ZnSc2S4 thiospinel, wavelength: 470, thickness: 400, diameter: 20, bias: 0.8, gap: G0W0, bands: semilocal by a photodiode's simulation (drift-diffusion, with G0W0's gap and AMSET on r2SCAN's bands) => photodiode bandwidth 19.32 GHz, quantum efficiency at 470 nm 18 %, bandwidth-efficiency product 3.39 GHz, saturation current density 5496.9 A/cm²
α-zirconium(IV) molybdate, wavelength: 213, thickness: 1000, diameter: 30, bias: 2, gap: HSE06, bands: semilocal by a photodiode's simulation (drift-diffusion, with HSE06's gap and AMSET on r2SCAN's bands) => photodiode bandwidth 5.23 GHz, quantum efficiency at 213 nm 100 %, bandwidth-efficiency product 5.23 GHz, saturation current density 713.5 A/cm²
Ge3WO6 (space group C2/c) by a photodiode's simulation (drift-diffusion, with HSE06's gap and AMSET on r2SCAN's bands) (remark: for evenly absorbed light, since the calculation absorbs none) => photodiode bandwidth 4.43 GHz, saturation current density 2674.6 A/cm²